Computed values

r²SCAN run on Cu5Sc4Y [P4/mmm] finished: N(E_F) = 0.58 per eV per atom
Meep, on r2SCAN run on CoHf3Ge3 [C2/m] finished: polarization extinction ratio (PER) of the wire grid at 365 nm = 33.1 dB, wire-grid transmission for the passed polarisation at 365 nm = 64 %
r2SCAN+rVV10 with HSE06 band edges run on orthorhombic MgSiN2(010)/orthorhombic AlGaN2(100) [wurtzite (11-20)] junction, lattice match 3 finished: band offset VBM(film) − VBM(substrate) = -0.473 eV, band offset CBM(film) − CBM(substrate) = 0.726 eV
HSE06 with spin–orbit coupling run on AlY3C [Pm-3m], electrons in the conduction band finished: S (600 K, doping 1e+18 cm⁻³) = -30 μV K⁻¹, S (600 K, doping 1e+19 cm⁻³) = -32 μV K⁻¹, S (600 K, doping 1e+20 cm⁻³) = -45 μV K⁻¹, S (600 K, doping 1e+21 cm⁻³) = -52 μV K⁻¹
r2SCAN+rVV10 run on Zr5SSe9 [P3m1], 4.5 GPa finished: V/N = 23 A^3/atom
GGA-PBEsol run on CdRhNiIn [F-43m] finished: wavenumber of the lowest-lying optical phonon at the Brillouin zone centre (negative if imaginary) = 132.1 1/cm
r²SCAN run on Tl2Ag(CO3)2 [C2/m] finished: first-neighbor distance r(C–O) = 1.25 Å, first-neighbor distance r(Ag–O) = 2.15 Å, first-neighbor distance r(Tl–O) = 2.80 Å
r²SCAN run on Zn6BeSe7 [R3m] finished: harmonic mean of the directional hole effective masses = 0.340 m_e, Hill shear modulus = 31.71 GPa, Young's modulus E in the Hill approximation = 82.15 GPa, C11 = 114.5 GPa, C12 = 45.47 GPa